First-principles data

## wolframite-type manganese molybdate in P2/c
r2SCAN+U results
mean phonon frequency (Mn): 188 cm-1
mean phonon frequency (Mo): 272 cm-1
mean phonon frequency (O): 444 cm-1

## B8 La2 O15 in P2/c
r2SCAN meta-GGA results
mean phonon frequency (La): 129 cm-1
mean phonon frequency (B): 845 cm-1
mean phonon frequency (O): 586 cm-1

## GGG (gadolinium gallium garnet)
r2SCAN meta-GGA results
mean phonon frequency (Gd): 138 cm-1
mean phonon frequency (Ga): 246 cm-1
mean phonon frequency (O): 452 cm-1

## sodium manganese phosphide NaMnP in P4/nmm
r2SCAN meta-GGA results
mean phonon frequency (Na): 156 cm-1
mean phonon frequency (Mn): 183 cm-1
mean phonon frequency (P): 245 cm-1

## zirconium tungsten nitride Zr3WN6 in Cmc2_1
r2SCAN meta-GGA results
mean phonon frequency (Zr): 201 cm-1
mean phonon frequency (W): 202 cm-1
mean phonon frequency (N): 524 cm-1

## YZn12 in I4/mmm
r2SCAN meta-GGA results
mean phonon frequency (Y): 142 cm-1
mean phonon frequency (Zn): 136 cm-1

## F1 O4 P1 Ti1 in C2/c
r2SCAN meta-GGA results
mean phonon frequency (Ti): 328 cm-1
mean phonon frequency (P): 634 cm-1
mean phonon frequency (O): 513 cm-1
mean phonon frequency (F): 310 cm-1

## Bi4Te3Se3 in R3m
r2SCAN+rVV10 results
mean phonon frequency (Bi): 72 cm-1
mean phonon frequency (Te): 98 cm-1
mean phonon frequency (Se): 114 cm-1

## Y6MoO12 in R-3
r2SCAN meta-GGA results
mean phonon frequency (Y): 190 cm-1
mean phonon frequency (Mo): 249 cm-1
mean phonon frequency (O): 413 cm-1

## Sr4PBr5 in C2/m
r2SCAN+rVV10 results
mean phonon frequency (Sr): 114 cm-1
mean phonon frequency (P): 225 cm-1
mean phonon frequency (Br): 89 cm-1

## iron oxide Fe11O12 in P-1
r2SCAN+U results
mean phonon frequency (Fe): 205 cm-1
mean phonon frequency (O): 388 cm-1

## Al2CO in P-4m2
r2SCAN meta-GGA results
mean phonon frequency (Al): 385 cm-1
mean phonon frequency (C): 695 cm-1
mean phonon frequency (O): 433 cm-1